compound & space group & functional & result \\
\hline
cubic WMg$_{6}$ & #225 & HSE & volume of the conventional unit cell 607.0 Å³; number of atoms in the cell 28 \\
tetragonal GaP & #136 & HSE & volume of the conventional unit cell 172.3 Å³; number of atoms in the cell 8 \\
orthorhombic Hf$_{3}$CN$_{2}$ & #63 & GGA-PBE & volume of the conventional unit cell (Z = 4) 288.3 Å³ \\
hexagonal AlB$_{2}$As$_{3}$ & #186 & MACE-MPA-0 (machine-learned potential) & volume of the conventional unit cell 201.1 Å³; number of atoms in the cell 12; volume per atom 16.76 Å³ \\
Au6In3Sb2 & P21/c & PET-OMat-S (machine-learned potential) & volume of the conventional unit cell 498.3 Å³; number of atoms in the cell 22 \\
orthorhombic CsPbSnI$_{5}$ & #69 & PET-MAD-S 1.6 (machine-learned potential) & volume of the conventional unit cell (64 atoms) 2738 Å³ \\
trigonal Cu$_{10}$ZnAl$_{6}$ & #162 & r²SCAN & volume of the conventional unit cell (17 atoms) 220.3 Å³ \\
orthorhombic Ta$_{4}$CN$_{3}$ & #65 & GGA-PBE & volume of the conventional unit cell 174.9 Å³; number of formula units Z 2 \\